DFT results

La2O2(CO3) (space group Cmcm) was studied in r2SCAN meta-GGA, where its EFG tensor eigenvalue Vzz for La equals -7.07 ×10²¹ V/m², its quadrupole asymmetry parameter for lanthanum equals 0.30, its La quadrupolar coupling magnitude equals 35.2 MHz, its highest ν_NQR(La) equals 7.48 MHz, its EFG tensor eigenvalue Vzz for C equals 2.95 ×10²¹ V/m² and its quadrupole asymmetry parameter for carbon equals 0.14.

monoclinic KTlV2O6 (space group C2/c) was studied in r2SCAN meta-GGA, where its EFG tensor eigenvalue Vzz for V equals -3.99 ×10²¹ V/m², its quadrupole asymmetry parameter for vanadium equals 0.81, its V quadrupolar coupling magnitude equals 5.02 MHz and its highest ν_NQR(V) equals 1.00 MHz.

Within r2SCAN meta-GGA, orthorhombic Ba4LaTa10O30 (space group Imm2) is found to have an EFG tensor eigenvalue Vzz for La of 14.8 ×10²¹ V/m², a quadrupole asymmetry parameter for lanthanum of 0.10, a La quadrupolar coupling magnitude of 73.8 MHz and a highest ν_NQR(La) of 15.8 MHz.

tetragonal WRuIr6 (space group P4/mmm) was studied in r2SCAN meta-GGA, where its EFG tensor eigenvalue Vzz for W equals -2.73 ×10²¹ V/m², its quadrupole asymmetry parameter for tungsten equals 0.00, its EFG tensor eigenvalue Vzz for Ru equals 1.39 ×10²¹ V/m², its quadrupole asymmetry parameter for ruthenium equals 0.00, its Ru quadrupolar coupling magnitude equals 15.4 MHz and its highest ν_NQR(Ru) equals 4.63 MHz.

Within r2SCAN meta-GGA, ZnSnF4 (space group C2/c) is found to have an EFG tensor eigenvalue Vzz for Zn of -2.88 ×10²¹ V/m², a quadrupole asymmetry parameter for zinc of 0.37, a Zn quadrupolar coupling magnitude of 8.49 MHz, a highest ν_NQR(Zn) of 2.48 MHz, an EFG tensor eigenvalue Vzz for Sn of -17.2 ×10²¹ V/m² and a quadrupole asymmetry parameter for tin of 0.98.

Y(SeH)Se (space group Pmn21) was studied in r2SCAN+rVV10, where its EFG tensor eigenvalue Vzz for Y equals 2.18 ×10²¹ V/m², its quadrupole asymmetry parameter for yttrium equals 0.27, its EFG tensor eigenvalue Vzz for H equals 1.70 ×10²¹ V/m², its quadrupole asymmetry parameter for hydrogen equals 0.00, its H quadrupolar coupling magnitude equals 0.117 MHz and its highest ν_NQR(H) equals 0.088 MHz.

monoclinic V2MoCr8 (space group C2/m) was studied in r2SCAN meta-GGA, where its EFG tensor eigenvalue Vzz for V equals -0.09 ×10²¹ V/m², its quadrupole asymmetry parameter for vanadium equals 0.19, its V quadrupolar coupling magnitude equals 0.118 MHz, its highest ν_NQR(V) equals 0.025 MHz, its EFG tensor eigenvalue Vzz for Mo equals 0.57 ×10²¹ V/m² and its quadrupole asymmetry parameter for molybdenum equals 0.40.

Within r2SCAN meta-GGA, Sc5Rh (space group C2/m) is found to have an EFG tensor eigenvalue Vzz for Rh of -9.26 ×10²¹ V/m² and a quadrupole asymmetry parameter for rhodium of 0.23.

tetragonal In4Ga5Sn (space group P4/nmm) was studied in r2SCAN meta-GGA, where its EFG tensor eigenvalue Vzz for In equals 3.52 ×10²¹ V/m², its quadrupole asymmetry parameter for indium equals 0.61, its In quadrupolar coupling magnitude equals 65.7 MHz, its highest ν_NQR(In) equals 10.6 MHz, its EFG tensor eigenvalue Vzz for Sn equals 0.12 ×10²¹ V/m² and its quadrupole asymmetry parameter for tin equals 0.04.

Within r2SCAN+rVV10, tetragonal Ba3ZrS5 (space group I4/mcm) is found to have an EFG tensor eigenvalue Vzz for Zr of -3.42 ×10²¹ V/m², a quadrupole asymmetry parameter for zirconium of 0.00, a Zr quadrupolar coupling magnitude of 14.6 MHz and a highest ν_NQR(Zr) of 4.37 MHz.

orthorhombic ZrAgAu (space group Imm2) was studied in r2SCAN meta-GGA, where its EFG tensor eigenvalue Vzz for Zr equals -1.70 ×10²¹ V/m², its quadrupole asymmetry parameter for zirconium equals 0.99, its Zr quadrupolar coupling magnitude equals 7.22 MHz, its highest ν_NQR(Zr) equals 1.91 MHz and its EFG tensor eigenvalue Vzz for Ag equals -1.02 ×10²¹ V/m².

Within r2SCAN meta-GGA, Ca(HF2)F (space group Cmce) is found to have an EFG tensor eigenvalue Vzz for Ca of -3.01 ×10²¹ V/m², a quadrupole asymmetry parameter for calcium of 0.86, a Ca quadrupolar coupling magnitude of 2.97 MHz, a highest ν_NQR(Ca) of 0.586 MHz, an EFG tensor eigenvalue Vzz for H of 0.88 ×10²¹ V/m² and a quadrupole asymmetry parameter for hydrogen of 0.11.

Within r2SCAN meta-GGA, orthorhombic MnFe5Ni6 (space group Cmmm) is found to have an EFG tensor eigenvalue Vzz for Mn of 0.25 ×10²¹ V/m², a quadrupole asymmetry parameter for manganese of 0.84, a Mn quadrupolar coupling magnitude of 2.03 MHz and a highest ν_NQR(Mn) of 0.550 MHz.

rhombohedral YB (space group R-3m) was studied in r2SCAN+rVV10, where its EFG tensor eigenvalue Vzz for Y equals -4.78 ×10²¹ V/m², its quadrupole asymmetry parameter for yttrium equals 0.00 and its EFG tensor eigenvalue Vzz for B equals 0.03 ×10²¹ V/m².

tetragonal La2ZrIr3Ge4 (space group P-4m2) was studied in r2SCAN meta-GGA, where its EFG tensor eigenvalue Vzz for La equals 5.28 ×10²¹ V/m², its quadrupole asymmetry parameter for lanthanum equals 0.32, its La quadrupolar coupling magnitude equals 26.3 MHz, its highest ν_NQR(La) equals 5.57 MHz, its EFG tensor eigenvalue Vzz for Zr equals 4.85 ×10²¹ V/m² and its quadrupole asymmetry parameter for zirconium equals 0.00.

Within r2SCAN meta-GGA, Sc3Zr3IrTe2 (space group P-62m) is found to have an EFG tensor eigenvalue Vzz for Sc of -3.62 ×10²¹ V/m², a quadrupole asymmetry parameter for scandium of 0.62, a Sc quadrupolar coupling magnitude of 19.2 MHz, a highest ν_NQR(Sc) of 3.96 MHz, an EFG tensor eigenvalue Vzz for Zr of -6.27 ×10²¹ V/m² and a quadrupole asymmetry parameter for zirconium of 0.67.

Within r2SCAN meta-GGA, monoclinic CsAlF4·2H2O (space group C2/c) is found to have an EFG tensor eigenvalue Vzz for Cs of 5.38 ×10²¹ V/m², a quadrupole asymmetry parameter for cesium of 0.36, a Cs quadrupolar coupling magnitude of 0.446 MHz, a highest ν_NQR(Cs) of 0.094 MHz, an EFG tensor eigenvalue Vzz for Al of 1.22 ×10²¹ V/m² and a quadrupole asymmetry parameter for aluminum of 0.33.

Within r2SCAN meta-GGA, YZn2Si2 (space group I4/mmm) is found to have an EFG tensor eigenvalue Vzz for Si of 2.73 ×10²¹ V/m² and a quadrupole asymmetry parameter for silicon of 0.00.

Within r2SCAN meta-GGA, orthorhombic CoNi14As (space group Amm2) is found to have an EFG tensor eigenvalue Vzz for Co of 2.57 ×10²¹ V/m², a quadrupole asymmetry parameter for cobalt of 0.18, a Co quadrupolar coupling magnitude of 26.1 MHz, a highest ν_NQR(Co) of 5.58 MHz, an EFG tensor eigenvalue Vzz for As of 0.96 ×10²¹ V/m² and a quadrupole asymmetry parameter for arsenic of 0.60.

Within r2SCAN+rVV10, monoclinic C8H12O2 (space group P21/c) is found to have an EFG tensor eigenvalue Vzz for O of -19.0 ×10²¹ V/m², a quadrupole asymmetry parameter for oxygen of 0.74, an O quadrupolar coupling magnitude of 11.8 MHz and a highest ν_NQR(O) of 3.26 MHz.

Within r2SCAN+rVV10, monoclinic InBr2Cl (space group Cm) is found to have an EFG tensor eigenvalue Vzz for In of -0.92 ×10²¹ V/m², a quadrupole asymmetry parameter for indium of 0.93, an In quadrupolar coupling magnitude of 17.2 MHz, a highest ν_NQR(In) of 2.65 MHz, an EFG tensor eigenvalue Vzz for Cl of -12.5 ×10²¹ V/m² and a quadrupole asymmetry parameter for chlorine of 0.57.

hexagonal Ag3Ga (space group P-6m2) was studied in r2SCAN meta-GGA, where its EFG tensor eigenvalue Vzz for Ga equals -4.56 ×10²¹ V/m², its quadrupole asymmetry parameter for gallium equals 0.00, its Ga quadrupolar coupling magnitude equals 18.8 MHz and its highest ν_NQR(Ga) equals 9.42 MHz.

orthorhombic MgIrPtB (space group Amm2) was studied in r2SCAN meta-GGA, where its EFG tensor eigenvalue Vzz for Mg equals -0.86 ×10²¹ V/m², its quadrupole asymmetry parameter for magnesium equals 0.51, its Mg quadrupolar coupling magnitude equals 4.16 MHz, its highest ν_NQR(Mg) equals 1.19 MHz and its quadrupole asymmetry parameter for boron equals 0.28.

Within r2SCAN meta-GGA, V3Ru4Cu (space group R-3m) is found to have an EFG tensor eigenvalue Vzz for Cu of -0.36 ×10²¹ V/m², a quadrupole asymmetry parameter for copper of 0.00, a Cu quadrupolar coupling magnitude of 1.94 MHz and a highest ν_NQR(Cu) of 0.969 MHz.

monoclinic Cs2PaF7 (space group C2/c) was studied in r2SCAN meta-GGA, where its EFG tensor eigenvalue Vzz for Cs equals -4.37 ×10²¹ V/m², its quadrupole asymmetry parameter for cesium equals 0.96, its Cs quadrupolar coupling magnitude equals 0.363 MHz, its highest ν_NQR(Cs) equals 0.070 MHz, its EFG tensor eigenvalue Vzz for Pa equals 50.0 ×10²¹ V/m² and its quadrupole asymmetry parameter for protactinium equals 0.44.

rhombohedral ordered CsMg0.5Cd0.5Br3 (space group R-3m) was studied in r2SCAN+rVV10, where its EFG tensor eigenvalue Vzz for Cd equals -0.59 ×10²¹ V/m² and its quadrupole asymmetry parameter for cadmium equals 0.00.

triclinic C22H30CuN4O14S2 (space group P-1) was studied in r2SCAN+rVV10, where its EFG tensor eigenvalue Vzz for Cu equals -10.4 ×10²¹ V/m², its quadrupole asymmetry parameter for copper equals 0.22, its Cu quadrupolar coupling magnitude equals 55.2 MHz, its highest ν_NQR(Cu) equals 27.8 MHz, its EFG tensor eigenvalue Vzz for S equals 0.90 ×10²¹ V/m² and its quadrupole asymmetry parameter for sulfur equals 0.68.

Within r2SCAN+rVV10, monoclinic ordered K1.5Na0.5AgAs (space group Pm) is found to have an EFG tensor eigenvalue Vzz for Na of -0.51 ×10²¹ V/m², a quadrupole asymmetry parameter for sodium of 0.98, a Na quadrupolar coupling magnitude of 1.29 MHz, a highest ν_NQR(Na) of 0.739 MHz, an EFG tensor eigenvalue Vzz for Ag of -20.4 ×10²¹ V/m² and a quadrupole asymmetry parameter for silver of 0.27.

cubic Nb6RhIr (space group Pm-3) was studied in r2SCAN meta-GGA, where its EFG tensor eigenvalue Vzz for Nb equals 9.18 ×10²¹ V/m², its quadrupole asymmetry parameter for niobium equals 0.16, its Nb quadrupolar coupling magnitude equals 71.0 MHz, its highest ν_NQR(Nb) equals 11.8 MHz, its EFG tensor eigenvalue Vzz for Rh equals 0.00 ×10²¹ V/m² and its EFG tensor eigenvalue Vzz for Ir equals 0.00 ×10²¹ V/m².

orthorhombic Mg6MnPt5 (space group Immm) was studied in r2SCAN meta-GGA, where its EFG tensor eigenvalue Vzz for Mn equals 5.87 ×10²¹ V/m², its quadrupole asymmetry parameter for manganese equals 0.36, its Mn quadrupolar coupling magnitude equals 46.8 MHz and its highest ν_NQR(Mn) equals 13.7 MHz.

tetragonal ScCoRuSi2 (space group I-4m2) was studied in r2SCAN meta-GGA, where its EFG tensor eigenvalue Vzz for Si equals -1.69 ×10²¹ V/m² and its quadrupole asymmetry parameter for silicon equals 0.20.

Lu4CoB13 (space group P4/mnc) was studied in r2SCAN meta-GGA, where its EFG tensor eigenvalue Vzz for Lu equals -13.4 ×10²¹ V/m², its quadrupole asymmetry parameter for lutetium equals 0.33, its Lu quadrupolar coupling magnitude equals 1127 MHz, its highest ν_NQR(Lu) equals 239 MHz, its EFG tensor eigenvalue Vzz for Co equals 8.51 ×10²¹ V/m² and its quadrupole asymmetry parameter for cobalt equals 0.00.